Calculated properties

As measured, unstrained Mg2O4Si (forsterite, Pnma) has a thermal conductivity of 5.15 W/(m K) (295 K), a thermal conductivity of 3 W/(m K) (ceramic, 298 K) and a thermal conductivity of 5.13 W/(m K) (295 K). When spinel Mg2O4Si (uniaxial strain ε = +1.5% along [111]) is calculated with PET-MAD-S 1.6 (machine-learned potential), the directionally averaged lattice thermal conductivity κL at room temperature is 26.14 W/m-K, the in-plane (⊥ c) lattice thermal conductivity at room temperature is 26.07 W/m-K, the phonon thermal conductivity along the c-axis at room temperature is 26.27 W/m-K and the Tr(κL)/3 at room temperature with zero isotopic mass variance is 26.85 W/m-K.